Computed values

According to r²SCAN, LaRuZn$_{4}$ (Cmmm) has an imaginary dielectric function ε$_{2}$ (interband only) at 0.5 eV of 35, an imaginary dielectric function ε$_{2}$ (interband only) at 0.75 eV of 28, an imaginary dielectric function ε$_{2}$ (interband only) at 1 eV of 20, an imaginary dielectric function ε$_{2}$ (interband only) at 1.25 eV of 16, an imaginary dielectric function ε$_{2}$ (interband only) at 1.5 eV of 15 and an imaginary dielectric function ε$_{2}$ (interband only) at 2 eV of 18.

According to r²SCAN, In$_{8}$Sb (I4/mmm) has an imaginary dielectric function ε$_{2}$ (interband only) at 0.5 eV of 163, an imaginary dielectric function ε$_{2}$ (interband only) at 0.75 eV of 88, an imaginary dielectric function ε$_{2}$ (interband only) at 1 eV of 72, an imaginary dielectric function ε$_{2}$ (interband only) at 1.25 eV of 42, an imaginary dielectric function ε$_{2}$ (interband only) at 1.5 eV of 35 and an imaginary dielectric function ε$_{2}$ (interband only) at 2 eV of 20.

According to r²SCAN, YAu$_{8}$Zn$_{4}$ (I4/mmm) has an imaginary dielectric function ε$_{2}$ (interband only) at 0.5 eV of 89, an imaginary dielectric function ε$_{2}$ (interband only) at 0.75 eV of 69, an imaginary dielectric function ε$_{2}$ (interband only) at 1 eV of 50, an imaginary dielectric function ε$_{2}$ (interband only) at 1.25 eV of 39, an imaginary dielectric function ε$_{2}$ (interband only) at 1.5 eV of 28 and an imaginary dielectric function ε$_{2}$ (interband only) at 2 eV of 12.

According to r²SCAN, La$_{2}$NbRh$_{4}$As$_{3}$ (P$\bar{4}$m2) has an imaginary dielectric function ε$_{2}$ (interband only) at 0.5 eV of 39, an imaginary dielectric function ε$_{2}$ (interband only) at 0.75 eV of 29, an imaginary dielectric function ε$_{2}$ (interband only) at 1 eV of 19, an imaginary dielectric function ε$_{2}$ (interband only) at 1.25 eV of 20, an imaginary dielectric function ε$_{2}$ (interband only) at 1.5 eV of 16 and an imaginary dielectric function ε$_{2}$ (interband only) at 2 eV of 17.

At the r²SCAN+rVV10 level, AsTe$_{2}$ (Pnma) shows an imaginary dielectric function ε$_{2}$ (interband only) at 0.5 eV of 58, an imaginary dielectric function ε$_{2}$ (interband only) at 0.75 eV of 38, an imaginary dielectric function ε$_{2}$ (interband only) at 1 eV of 17, an imaginary dielectric function ε$_{2}$ (interband only) at 1.25 eV of 11, an imaginary dielectric function ε$_{2}$ (interband only) at 1.5 eV of 10 and an imaginary dielectric function ε$_{2}$ (interband only) at 2 eV of 12.

According to r²SCAN, Ti$_{3}$Ni$_{2}$Rh (P4/mmm) has an imaginary dielectric function ε$_{2}$ (interband only) at 3 eV of 23 and an imaginary dielectric function ε$_{2}$ (interband only) at 5 eV of 12.

According to r²SCAN, Zr$_{2}$InS (R3m) has an imaginary dielectric function ε$_{2}$ (interband only) at 3 eV of 15 and an imaginary dielectric function ε$_{2}$ (interband only) at 5 eV of 10.

At the r²SCAN level, MnCo$_{2}$Zn (Imm2) shows an imaginary dielectric function ε$_{2}$ (interband only) at 3 eV of 16 and an imaginary dielectric function ε$_{2}$ (interband only) at 5 eV of 6.6.

At the r²SCAN level, YSc$_{2}$Mg (P4/mmm) shows an imaginary dielectric function ε$_{2}$ (interband only) at 3 eV of 7.7 and an imaginary dielectric function ε$_{2}$ (interband only) at 5 eV of 4.7.

According to r²SCAN, Ca$_{2}$PdPt$_{4}$Ga$_{3}$ (P$\bar{4}$m2) has an imaginary dielectric function ε$_{2}$ (interband only) at 0.5 eV of 98, an imaginary dielectric function ε$_{2}$ (interband only) at 0.75 eV of 43, an imaginary dielectric function ε$_{2}$ (interband only) at 1 eV of 43, an imaginary dielectric function ε$_{2}$ (interband only) at 1.25 eV of 33, an imaginary dielectric function ε$_{2}$ (interband only) at 1.5 eV of 24 and an imaginary dielectric function ε$_{2}$ (interband only) at 2 eV of 16.

According to r²SCAN, Cu$_{5}$Al$_{2}$Si (Pbam) has an imaginary dielectric function ε$_{2}$ (interband only) at 0.5 eV of 58, an imaginary dielectric function ε$_{2}$ (interband only) at 0.75 eV of 58, an imaginary dielectric function ε$_{2}$ (interband only) at 1 eV of 45, an imaginary dielectric function ε$_{2}$ (interband only) at 1.25 eV of 39, an imaginary dielectric function ε$_{2}$ (interband only) at 1.5 eV of 30 and an imaginary dielectric function ε$_{2}$ (interband only) at 2 eV of 21.

At the r²SCAN level, RaAgO$_{2}$ (P4/mmm) shows an imaginary dielectric function ε$_{2}$ (interband only) at 0.5 eV of 0.00, an imaginary dielectric function ε$_{2}$ (interband only) at 0.75 eV of 0.16, an imaginary dielectric function ε$_{2}$ (interband only) at 1 eV of 0.70, an imaginary dielectric function ε$_{2}$ (interband only) at 1.25 eV of 0.96, an imaginary dielectric function ε$_{2}$ (interband only) at 1.5 eV of 1.1 and an imaginary dielectric function ε$_{2}$ (interband only) at 2 eV of 0.92.

According to r²SCAN, Nb$_{2}$VB$_{4}$ (Immm) has an imaginary dielectric function ε$_{2}$ (interband only) at 3 eV of 16 and an imaginary dielectric function ε$_{2}$ (interband only) at 5 eV of 12.

At the r²SCAN level, Zr$_{2}$NiIr (Amm2) shows an imaginary dielectric function ε$_{2}$ (interband only) at 3 eV of 17 and an imaginary dielectric function ε$_{2}$ (interband only) at 5 eV of 12.

At the r²SCAN level, TiCuSn (I4/mmm) shows an imaginary dielectric function ε$_{2}$ (interband only) at 3 eV of 15 and an imaginary dielectric function ε$_{2}$ (interband only) at 5 eV of 11.

At the r²SCAN level, Sc3Ga2 (P4/mbm) shows an imaginary dielectric function ε$_{2}$ (interband only) at 0.5 eV of 68, an imaginary dielectric function ε$_{2}$ (interband only) at 0.75 eV of 57, an imaginary dielectric function ε$_{2}$ (interband only) at 1 eV of 36, an imaginary dielectric function ε$_{2}$ (interband only) at 1.25 eV of 38, an imaginary dielectric function ε$_{2}$ (interband only) at 1.5 eV of 23 and an imaginary dielectric function ε$_{2}$ (interband only) at 2 eV of 11.

According to r²SCAN, AgZn (Cm) has an imaginary dielectric function ε$_{2}$ (interband only) at 0.5 eV of 65, an imaginary dielectric function ε$_{2}$ (interband only) at 0.75 eV of 46, an imaginary dielectric function ε$_{2}$ (interband only) at 1 eV of 41, an imaginary dielectric function ε$_{2}$ (interband only) at 1.25 eV of 25, an imaginary dielectric function ε$_{2}$ (interband only) at 1.5 eV of 16 and an imaginary dielectric function ε$_{2}$ (interband only) at 2 eV of 14.

At the r²SCAN level, Ti$_{3}$Ir$_{4}$Al (Pmma) shows an imaginary dielectric function ε$_{2}$ (interband only) at 0.5 eV of 55, an imaginary dielectric function ε$_{2}$ (interband only) at 0.75 eV of 31, an imaginary dielectric function ε$_{2}$ (interband only) at 1 eV of 28, an imaginary dielectric function ε$_{2}$ (interband only) at 1.25 eV of 24, an imaginary dielectric function ε$_{2}$ (interband only) at 1.5 eV of 23 and an imaginary dielectric function ε$_{2}$ (interband only) at 2 eV of 24.

According to r²SCAN, ScZrGa$_{4}$ (Imm2) has an imaginary dielectric function ε$_{2}$ (interband only) at 0.5 eV of 49, an imaginary dielectric function ε$_{2}$ (interband only) at 0.75 eV of 28, an imaginary dielectric function ε$_{2}$ (interband only) at 1 eV of 27, an imaginary dielectric function ε$_{2}$ (interband only) at 1.25 eV of 34, an imaginary dielectric function ε$_{2}$ (interband only) at 1.5 eV of 26 and an imaginary dielectric function ε$_{2}$ (interband only) at 2 eV of 23.

According to r²SCAN, Mg$_{2}$Cu$_{2}$In (C2/m) has an imaginary dielectric function ε$_{2}$ (interband only) at 3 eV of 11 and an imaginary dielectric function ε$_{2}$ (interband only) at 5 eV of 3.3.

According to r²SCAN, CaIr2Al5 (Immm) has an imaginary dielectric function ε$_{2}$ (interband only) at 0.5 eV of 80, an imaginary dielectric function ε$_{2}$ (interband only) at 0.75 eV of 46, an imaginary dielectric function ε$_{2}$ (interband only) at 1 eV of 38, an imaginary dielectric function ε$_{2}$ (interband only) at 1.25 eV of 30, an imaginary dielectric function ε$_{2}$ (interband only) at 1.5 eV of 21 and an imaginary dielectric function ε$_{2}$ (interband only) at 2 eV of 13.

According to r²SCAN, MgPd$_{5}$Zn$_{4}$ (P4/mmm) has an imaginary dielectric function ε$_{2}$ (interband only) at 3 eV of 8.5 and an imaginary dielectric function ε$_{2}$ (interband only) at 5 eV of 7.2.

According to r²SCAN, Pd6CuSn (P4/mmm) has an imaginary dielectric function ε$_{2}$ (interband only) at 0.5 eV of 92, an imaginary dielectric function ε$_{2}$ (interband only) at 0.75 eV of 51, an imaginary dielectric function ε$_{2}$ (interband only) at 1 eV of 30, an imaginary dielectric function ε$_{2}$ (interband only) at 1.25 eV of 24, an imaginary dielectric function ε$_{2}$ (interband only) at 1.5 eV of 22 and an imaginary dielectric function ε$_{2}$ (interband only) at 2 eV of 21.

According to r²SCAN, Ni3Al5 (C2/c) has an imaginary dielectric function ε$_{2}$ (interband only) at 0.5 eV of 66, an imaginary dielectric function ε$_{2}$ (interband only) at 0.75 eV of 32, an imaginary dielectric function ε$_{2}$ (interband only) at 1 eV of 24, an imaginary dielectric function ε$_{2}$ (interband only) at 1.25 eV of 30, an imaginary dielectric function ε$_{2}$ (interband only) at 1.5 eV of 33 and an imaginary dielectric function ε$_{2}$ (interband only) at 2 eV of 27.

At the r²SCAN level, V$_{2}$IrAl (F$\bar{4}$3m) shows an imaginary dielectric function ε$_{2}$ (interband only) at 0.5 eV of 38, an imaginary dielectric function ε$_{2}$ (interband only) at 0.75 eV of 9.5, an imaginary dielectric function ε$_{2}$ (interband only) at 1 eV of 5.4, an imaginary dielectric function ε$_{2}$ (interband only) at 1.25 eV of 3.7, an imaginary dielectric function ε$_{2}$ (interband only) at 1.5 eV of 9.1 and an imaginary dielectric function ε$_{2}$ (interband only) at 2 eV of 21.

At the r²SCAN level, PrZn (Pm-3m) shows an imaginary dielectric function ε$_{2}$ (interband only) at 0.5 eV of 27, an imaginary dielectric function ε$_{2}$ (interband only) at 0.75 eV of 24, an imaginary dielectric function ε$_{2}$ (interband only) at 1 eV of 23, an imaginary dielectric function ε$_{2}$ (interband only) at 1.25 eV of 29, an imaginary dielectric function ε$_{2}$ (interband only) at 1.5 eV of 29 and an imaginary dielectric function ε$_{2}$ (interband only) at 2 eV of 20.

According to r²SCAN, filled beta-Mn-type Mo$_{3}$Pd$_{2}$N has an imaginary dielectric function ε$_{2}$ (interband only) at 0.5 eV of 127, an imaginary dielectric function ε$_{2}$ (interband only) at 0.75 eV of 68, an imaginary dielectric function ε$_{2}$ (interband only) at 1 eV of 71, an imaginary dielectric function ε$_{2}$ (interband only) at 1.25 eV of 55, an imaginary dielectric function ε$_{2}$ (interband only) at 1.5 eV of 47 and an imaginary dielectric function ε$_{2}$ (interband only) at 2 eV of 43.

At the r²SCAN level, Zr3NiPt2ZnIn2 (Amm2) shows an imaginary dielectric function ε$_{2}$ (interband only) at 0.5 eV of 24, an imaginary dielectric function ε$_{2}$ (interband only) at 0.75 eV of 28, an imaginary dielectric function ε$_{2}$ (interband only) at 1 eV of 29, an imaginary dielectric function ε$_{2}$ (interband only) at 1.25 eV of 24, an imaginary dielectric function ε$_{2}$ (interband only) at 1.5 eV of 28 and an imaginary dielectric function ε$_{2}$ (interband only) at 2 eV of 26.

At the r²SCAN level, LaPdGe$_{3}$ (P2/m) shows an imaginary dielectric function ε$_{2}$ (interband only) at 0.5 eV of 51, an imaginary dielectric function ε$_{2}$ (interband only) at 0.75 eV of 39, an imaginary dielectric function ε$_{2}$ (interband only) at 1 eV of 25, an imaginary dielectric function ε$_{2}$ (interband only) at 1.25 eV of 21, an imaginary dielectric function ε$_{2}$ (interband only) at 1.5 eV of 21 and an imaginary dielectric function ε$_{2}$ (interband only) at 2 eV of 19.

According to r²SCAN, Ag$_{2}$Al (Pnma) has an imaginary dielectric function ε$_{2}$ (interband only) at 0.5 eV of 44, an imaginary dielectric function ε$_{2}$ (interband only) at 0.75 eV of 20, an imaginary dielectric function ε$_{2}$ (interband only) at 1 eV of 12, an imaginary dielectric function ε$_{2}$ (interband only) at 1.25 eV of 12, an imaginary dielectric function ε$_{2}$ (interband only) at 1.5 eV of 17 and an imaginary dielectric function ε$_{2}$ (interband only) at 2 eV of 14.

According to r²SCAN, Sr3Zn2Al4 (C2/m) has an imaginary dielectric function ε$_{2}$ (interband only) at 0.5 eV of 47, an imaginary dielectric function ε$_{2}$ (interband only) at 0.75 eV of 32, an imaginary dielectric function ε$_{2}$ (interband only) at 1 eV of 29, an imaginary dielectric function ε$_{2}$ (interband only) at 1.25 eV of 29, an imaginary dielectric function ε$_{2}$ (interband only) at 1.5 eV of 20 and an imaginary dielectric function ε$_{2}$ (interband only) at 2 eV of 18.

At the r²SCAN level, YGa3 (R-3m) shows an imaginary dielectric function ε$_{2}$ (interband only) at 3 eV of 15 and an imaginary dielectric function ε$_{2}$ (interband only) at 5 eV of 7.9.